DFT results

Calculations on CaSeO4 [I41/a] with r2SCAN+rVV10, harmonic yield a maximum phonon wavenumber at the r2SCAN level of 934 cm⁻¹, an entropy of lattice vibrations at 298 K at the r2SCAN level of 110.4 J/(mol K), a r2SCAN imaginary soft-mode frequency (most negative value, 0 if none) of 0 cm⁻¹ and a harmonic volumetric heat capacity at 298 K (dispersion-corrected r2SCAN) of 2.467 MJ/(m³·K).

Calculations on Sr2ZnGe2OS6 [P-421m] with r2SCAN+rVV10, harmonic yield a maximum phonon wavenumber at the r2SCAN level of 703 cm⁻¹, an entropy of lattice vibrations at 298 K at the r2SCAN level of 349 J/(mol K), a r2SCAN imaginary soft-mode frequency (most negative value, 0 if none) of 0 cm⁻¹, an RMS displacement of Ge along one axis at 0 K (r2SCAN) of 0.04 Å, an average vibrational frequency of Ge (r2SCAN) of 232 cm⁻¹ and a germanium mean force constant ⟨F⟩ calculated with r2SCAN of 321 N/m.

Calculations on Bi2(SeO3)2(SeO4) [C2/c] with r2SCAN+rVV10, harmonic yield a maximum phonon wavenumber at the r2SCAN level of 918 cm⁻¹, an entropy of lattice vibrations at 298 K at the r2SCAN level of 369 J/(mol K), a r2SCAN imaginary soft-mode frequency (most negative value, 0 if none) of 0 cm⁻¹ and a harmonic volumetric heat capacity at 298 K (dispersion-corrected r2SCAN) of 2.193 MJ/(m³·K).

Calculations on Bi3OTe3 [P63/m] with r2SCAN+rVV10, harmonic yield a maximum phonon wavenumber at the r2SCAN level of 434 cm⁻¹, an entropy of lattice vibrations at 298 K at the r2SCAN level of 333.9 J/(mol K), a r2SCAN imaginary soft-mode frequency (most negative value, 0 if none) of 0 cm⁻¹, an average vibrational frequency of Te (r2SCAN) of 82 cm⁻¹ and a tellurium mean force constant ⟨F⟩ calculated with r2SCAN of 58 N/m.